When La2CdPbO4Br2 in Amm2 is calculated with r2SCAN meta-GGA, the static dielectric constant is 16.2.

When Cs2U2O7 in C2/m is calculated with r2SCAN meta-GGA, the static dielectric constant is 12.7.

When monoclinic Sr4As2ClBr in P2/m, no. 10 (biaxial ε∥ = +2%, (100) plane) is calculated with r2SCAN meta-GGA, the static dielectric constant is 14.0.

When monoclinic BaB2Se4 in Cc, no. 9 is calculated with r²SCAN and r²SCAN+rVV10, the static dielectric constant is 9.9.